DFT results

Compound  Symmetry  Functional  Result  measured
PuMnF6  Fm-3m  r2SCAN+U  hull distance 47 meV per atom; theoretical density 4.45 g/cc  -
AlAsSe3  C2/m  r2SCAN+rVV10  hull distance 82 meV per atom; crystal binding energy relative to isolated atoms 3.47 eV per atom; theoretical density 4.25 g/cc  -
Ga2Sr3N4  C2/c  DFT-r2SCAN  hull distance 12 meV per atom; crystal binding energy relative to isolated atoms 4.14 eV per atom; theoretical density 5.40 g/cc  Ga2Sr3N4 (orthorhombic, Pnna): density = 5.204 g/cm³ (X-ray density)
Ag4Ba4Si2Te9  Pbam  r2SCAN+rVV10  hull distance 0.0 meV per atom; crystal binding energy relative to isolated atoms 3.83 eV per atom; theoretical density 6.01 g/cc; E_form (SOC) -0.995 eV per atom  -
CuKRbF4  Cmcm  r2SCAN+U  hull distance 16 meV per atom; theoretical density 3.88 g/cc  -
Rb2MgBrCl3  Immm  r2SCAN+rVV10  hull distance 40 meV per atom; crystal binding energy relative to isolated atoms 3.45 eV per atom; theoretical density 3.02 g/cc  -
Ti2ICl3  Pmn21  r2SCAN+U+rVV10  hull distance 27 meV per atom; theoretical density 3.41 g/cc; E_form (SOC) -1.634 eV per atom  -
AuAg2TlBr8  P-1  r2SCAN+rVV10  hull distance 28 meV per atom; crystal binding energy relative to isolated atoms 2.41 eV per atom; theoretical density 5.89 g/cc; E_form (SOC) -0.378 eV per atom  -
Cs2Al2O7H6  Aea2  DFT-r2SCAN  hull distance 0.0 meV per atom; crystal binding energy relative to isolated atoms 4.40 eV per atom; theoretical density 3.31 g/cc  -
NiFeCrO4  P4122  r2SCAN+U  hull distance 0.0 meV per atom; theoretical density 5.33 g/cc  -
Ba3RbSbO6  R-3c  DFT-r2SCAN  hull distance 0.0 meV per atom; crystal binding energy relative to isolated atoms 4.82 eV per atom; theoretical density 6.02 g/cc; E_form (SOC) -2.416 eV per atom  -
LiIO3  P63  DFT-r2SCAN  hull distance 0.0 meV per atom; crystal binding energy relative to isolated atoms 3.27 eV per atom; theoretical density 4.52 g/cc; E_form (SOC) -0.986 eV per atom  density = 4.502 g/cm³ (305 K), formation enthalpy = -120.31 kcal/mol, or -1.0434 eV/atom (298 K)